ErCoGe (Pnma) / PBEsol+DMFT at 600 K with a fixed double counting, paramagnetic (remark: 4f levels left out; 4f moments left out) / paramagnet's gap by DMFT 0.0 eV / mass enhancement by DMFT 1.30 / electronic heat capacity coefficient γ by DMFT, per formula unit 6.2 mJ/(mol K²) / largest instantaneous local moment along one axis by DMFT 1.46 μB / paramagnet's largest lasting local moment along one axis by DMFT 0.20 μB
Ti$_{2}$MoC$_{2}$ (C2/m) / PBEsol+DMFT at 600 K with a fixed double counting, paramagnetic / paramagnet's gap by DMFT 0.0 eV / mass enhancement by DMFT 1.13 / electronic heat capacity coefficient γ by DMFT, per formula unit 7.7 mJ/(mol K²) / largest instantaneous local moment along one axis by DMFT 1.76 μB / paramagnet's largest lasting local moment along one axis by DMFT 0.15 μB
Li5Fe4Co2As6 (P4mm) / PBEsol+DMFT at 600 K with a fixed double counting, paramagnetic / paramagnet's gap by DMFT 0.0 eV / mass enhancement by DMFT 2.56 / electronic heat capacity coefficient γ by DMFT, per formula unit 69.6 mJ/(mol K²) / largest instantaneous local moment along one axis by DMFT 2.18 μB / paramagnet's largest lasting local moment along one axis by DMFT 1.33 μB
Zr$_{2}$Nb$_{3}$Fe$_{7}$ (P$\bar{3}$m1), double counting: fixed, bands: pbesol, kelvin: 600 / PBEsol+DMFT at 600 K with a fixed double counting, paramagnetic / paramagnet's gap by DMFT 0.0 eV / mass enhancement by DMFT 1.73 / electronic heat capacity coefficient γ by DMFT, per formula unit 88.5 mJ/(mol K²) / paramagnet's largest lasting local moment along one axis by DMFT 0.73 μB / largest instantaneous local moment along one axis by DMFT 1.94 μB